First-principles data

MnRhPdPt (Pmmm, #47) | r2SCAN meta-GGA | volume per atom 14 A^3/atom